First-principles data

compound	symmetry	functional	result
Tl4SnS3	I4/mcm	r2SCAN+rVV10	volume of the unit cell 824.6 Å³; number of formula units Z 4; volume per atom 25.77 Å³
SrCa2N2	P-3m1	r2SCAN	conventional cell volume 92.89 Å³; number of formula units Z 1; volume per atom 18.58 Å³
GaSb	-	vdW-DF-C09	unit-cell volume (Z = 4) 234.7 Å³
NaHTe	P2_1/m	HSE06	unit cell volume 146.0 Å³; number of atoms in the cell 6
Y3Sc3MoSb2	P-62m	r2SCAN	volume of the unit cell (Z = 1) 228.1 Å³; volume per atom 25.34 Å³
fluorite-type CoSi2	-	LDA	volume of the conventional unit cell (12 atoms) 146.7 Å³
Ge5STe4	I4/mmm	vdW-DF-C09	unit cell volume 513.3 Å³; number of atoms in the cell 20; volume per atom 25.67 Å³
Sr4NiCo3	Pmm2	PBEsol	cell volume V (8 atoms) 197.0 Å³
CaCo5Si3	Cmcm	r2SCAN	unit cell volume 492.8 Å³; number of formula units Z 4; volume per atom 13.69 Å³
tetragonal SrWO4	-	HSE06	volume of the unit cell 355.4 Å³; number of formula units Z 4; volume per atom 14.81 Å³
LiCu3TiTe4	P-43m	r2SCAN	unit-cell volume 225.5 Å³; number of atoms in the cell 9; volume per atom 25.06 Å³
HfTiRh6	P4/mmm	BEEF-vdW	unit cell volume 119.7 Å³; number of formula units Z 1